compound	symmetry	functional	result
CaMgCuS<sub>3</sub>	P-62c, #190	PBE	unit cell volume (Z = 2) 255.1 Å³
MgAl<sub>2</sub>SiP<sub>4</sub>	Pc, #7	r²SCAN	unit cell volume 332.2 Å³; number of formula units Z 2; volume per atom 20.76 Å³
Ti<sub>4</sub>RuPt	P4/mmm, #123	MACE-MPA-0 (machine-learned potential)	unit cell volume (6 atoms) 93.65 Å³
Pb<sub>2</sub>BeSnTe<sub>4</sub>	P2/m, #10	PBEsol	cell volume 231.7 Å³; number of formula units Z 1